Simulation summary

[r2SCAN+rVV10] HfFr2I6 [#225]: total magnetic moment per atom = 0.0 μB per atom
[PBE+U] Fe3O2Br5 [#44]: total magnetic moment per atom = 0.0 μB per atom
[DFT (r2SCAN)] Ti3Mo4B8C2 [Immm]: total magnetic moment per atom = 0.0 μB per atom
[r2SCAN+rVV10] HgBa2As2 [#51]: total magnetic moment per atom = 0.0 μB per atom
[DFT (r2SCAN)] NaLiAu4 [F-43m]: total magnetic moment per atom = 0.0 μB per atom
[r2SCAN+rVV10] Sn2RuZr5 [#140] (remark: the magnetic order is undecided): total magnetic moment per atom = 0.1 μB per atom
[DFT (r2SCAN)] Au2BaSb2 [#129]: total magnetic moment per atom = 0.0 μB per atom
[r2SCAN+U] Bi2NiTiO6 [Pc]: total magnetic moment per atom = 0.0 μB per atom
[DFT (r2SCAN)] V2Ca3N5 [#139]: total magnetic moment per atom = 0.0 μB per atom
[DFT (r2SCAN)] D022 NbPd3 [I4/mmm]: total magnetic moment per atom = 0.0 μB per atom
[r2SCAN+rVV10] Mn2Tl15S3 [R-3m]: total magnetic moment per atom = 0.0 μB per atom
[r2SCAN+rVV10] NbSnCl7 [#8]: total magnetic moment per atom = 0.0 μB per atom
[DFT (r2SCAN)] MgRh3Te6 [Pc]: total magnetic moment per atom = 0.0 μB per atom
[r2SCANh] cotunnite-type ZrO2 [Pnma]: total magnetic moment per atom = 0.0 μB per atom
[hybrid DFT (HSE06)] AlMgCuSe3 [#8]: total magnetic moment per atom = 0.0 μB per atom
[DFT (PBE)] Co3CaB2 [#191]: total magnetic moment per atom = 0.0 μB per atom
[DFT (PBE)] RhLa2Ge2 [#12]: total magnetic moment per atom = 0.0 μB per atom
[r2SCAN+U] V2FeBaNa2O8 [#164] (remark: the magnetic order is undecided): total magnetic moment per atom = 0.3 μB per atom
[DFT (r2SCAN)] KAsS2 [#9]: total magnetic moment per atom = 0.0 μB per atom
[DFT (r2SCAN)] MgLi3B5 [#164]: total magnetic moment per atom = 0.0 μB per atom
[DFT (r2SCAN)] MoCaC2 [#194]: total magnetic moment per atom = 0.0 μB per atom
[DFT (r2SCAN)] SmCsSe2 [#194] (remark: 4f moments left out): total magnetic moment per atom = 0.0 μB per atom
[r2SCAN+rVV10] BeSb2 [P-4m2]: total magnetic moment per atom = 0.0 μB per atom
[r2SCAN+rVV10] Tl2BaSnTe4 [I-42m]: total magnetic moment per atom = 0.0 μB per atom